Calculated properties

With r2SCAN+SOC, we obtain for a neutral H_i center in Zr4GeSi (space group P4/mcc) (24-site supercell, all Δμ = 0 relative to the elemental phases) (remark: doubtful: it includes the strain energy of another functional's geometry) a formation energy E_f of -1.01 eV.

With LDA, we obtain for a neutral V_Mg center in MgCd2ZnSe4 (space group P-42m) (32-site supercell, all Δμ = 0 relative to the elemental phases) (remark: doubtful: it includes the strain energy of another functional's geometry) a formation energy E_f of 4.94 eV.

With r²SCAN, we obtain for a neutral V_Sr center in PbSb2O6-type strontium metaantimonate (at the Sr-rich extreme) a formation energy E_f of 13.21 eV.

Calculations on a neutral V_Ba center in Ba4Pd3Cu (space group Pmm2) (at the Ba-rich extreme) with r2SCAN+rVV10 yield a formation energy E_f of 2.03 eV.

Calculations on a neutral V_O center (next to 1 Nb and 2 Ni) in NiNbO4 (space group I41md) (36-site supercell, all Δμ = 0 relative to the elemental phases) with HSE (remark: doubtful: it includes the strain energy of another functional's geometry) yield a formation energy E_f of 0.25 eV.

Calculations on a neutral Cu_In center in CuIn2AsTe2 (space group I-4m2) (30-site supercell, all Δμ = 0 relative to the elemental phases) with PBEsol+D3(BJ) (remark: doubtful: it includes the strain energy of another functional's geometry) yield a formation energy E_f of 1.72 eV.

Calculations on a neutral V_Ti center in Hf3TiN4 (space group Cmmm) (32-site supercell, all Δμ = 0 relative to the elemental phases) with r²SCAN (remark: doubtful) yield a formation energy E_f of 1.58 eV.

With LDA, we obtain for a neutral Se-on-Zr antisite in WC-type ZrSe (space group P-6m2) (54-atom cell, Se-rich) (remark: doubtful: it includes the strain energy of another functional's geometry) a formation energy E_f of 0.89 eV.

Calculations on a neutral Sn_Ag center in AgAuSn (space group F-43m) (24-site supercell, all Δμ = 0 relative to the elemental phases) with r²SCAN yield a formation energy E_f of -0.22 eV.

Calculations on a neutral In vacancy in FeRh4CuIn2 (space group P4/mmm) (site 1c at 0.5 0.5 0, In-rich) with r²SCAN (remark: ends as Rh on In's site beside a vacancy of Rh) yield a formation energy E_f of 2.99 eV.

Calculations on a neutral V_Ba center in BaMg4Pd (space group Pmma) (24-site supercell, all Δμ = 0 relative to the elemental phases) with HSE (remark: doubtful: it includes the strain energy of another functional's geometry) yield a formation energy E_f of 2.09 eV.

With PBEsol+D3(BJ), we obtain for a neutral Bi vacancy (site 1 of 2) in BaBiO3 (space group R3) (30-atom cell, from the pure elements) (remark: doubtful: it includes the strain energy of another functional's geometry) a formation energy E_f of 6.79 eV.

Calculations on a neutral Rh_i center in Ba8RhPtAg2 (space group P2/m) (24-site supercell, all Δμ = 0 relative to the elemental phases) with GGA-PBEsol yield a formation energy E_f of 0.40 eV.

With MACE-MPA-0 (machine-learned potential), we obtain for a neutral V_Pb center (site 2 of 2) in Pb4CdS5 (space group Immm) (30-site supercell, all Δμ = 0 relative to the elemental phases) a formation energy E_f of 1.65 eV.

Calculations on a neutral V_Zn center in ilmenite zinc metastannate (at the Zn-rich extreme) with r²SCAN yield a formation energy E_f of 7.08 eV.

With r2SCAN+SOC, we obtain for a neutral V_Sn center in Au3In4Sn2 (space group P-3m1) (36-site supercell, all Δμ = 0 relative to the elemental phases) (remark: doubtful: it includes the strain energy of another functional's geometry) a formation energy E_f of 0.57 eV.

Calculations on a neutral Ag_Pt center (site 3 of 4) in V2Pt9Ag (space group P4/mmm) (24-site supercell, all Δμ = 0 relative to the elemental phases) with r²SCAN yield a formation energy E_f of 1.09 eV.

With r²SCAN, we obtain for a neutral V_Be center in Zn4BeS5 (space group I-4m2) (at the Be-rich extreme) a formation energy E_f of 4.64 eV.

With r2SCAN+SOC, we obtain for a neutral V_Sn center in MgPt6Sn (space group P4/mmm) (32-site supercell, all Δμ = 0 relative to the elemental phases) a formation energy E_f of 2.57 eV.

Calculations on a neutral V_Sb center in Cs2SnSb2 (space group C2/c) (30-site supercell, all Δμ = 0 relative to the elemental phases) with HSE yield a formation energy E_f of 1.23 eV.

With r²SCAN, we obtain for a neutral Sc vacancy in Sc2WO6 (space group P42/mnm) (Sc-rich) a formation energy E_f of 12.98 eV.

With MS-B86bl, we obtain for a neutral V_Sb center (site 2 of 2) in In5AsSb4 (space group Cm) (30-site supercell, all Δμ = 0 relative to the elemental phases) (remark: doubtful: it includes the strain energy of another functional's geometry) a formation energy E_f of 2.25 eV.

With LAK, we obtain for a neutral V_Mg center (next to 9 Mg and 3 Y) in Mg5Y (space group R32) (Mg-rich environment, 24 atoms per supercell) (remark: doubtful: it includes the strain energy of another functional's geometry) a formation energy E_f of 1.13 eV.

With r2SCAN+rVV10, we obtain for a neutral V_Zn center in Cd3ZnTe4 (space group I-42m) (at the Zn-rich extreme) a formation energy E_f of 2.65 eV.

Calculations on a neutral V_Se center in 2H β-gallium selenide (at the Se-rich extreme) with r2SCAN+rVV10 yield a formation energy E_f of 3.19 eV.

With TM, we obtain for a neutral Au vacancy in Ca3Pd2Au (space group Cmmm) (24-atom cell, from the pure elements) (remark: doubtful: it includes the strain energy of another functional's geometry) a formation energy E_f of 1.34 eV.

With r²SCAN, we obtain for a neutral H_i center in Ca2NH (calcium nitride hydride) (space group Fd-3m) (32-site supercell, all Δμ = 0 relative to the elemental phases) a formation energy E_f of 0.70 eV.

With GGA-PBEsol, we obtain for a neutral V_Cd center (site 2 of 4) in Cd4ZnSeTe4 (space group Cm) (30-site supercell, all Δμ = 0 relative to the elemental phases) a formation energy E_f of 2.50 eV.

With BLYP, we obtain for a neutral Ir_i center in SrIrIn2Ga2 (space group Pmma) (24-site supercell, all Δμ = 0 relative to the elemental phases) (remark: doubtful: it includes the strain energy of another functional's geometry) a formation energy E_f of 1.27 eV.

Calculations on a neutral V_Y center (14-fold site) in Y6FeIn2 (space group P-62m) (27-site supercell, all Δμ = 0 relative to the elemental phases) with GGA-PBEsol yield a formation energy E_f of 2.00 eV.

Calculations on a neutral V_Se center (site 2 of 2) in CdZn7Se2Te6 (space group Pmm2) (32-site supercell, all Δμ = 0 relative to the elemental phases) with GGA-PBEsol yield a formation energy E_f of 3.22 eV.

With HSE, we obtain for a neutral Ti_Al center in Ti2MoAlC2 (space group P63mc) (48-site supercell, all Δμ = 0 relative to the elemental phases) (remark: doubtful: it includes the strain energy of another functional's geometry) a formation energy E_f of 0.93 eV.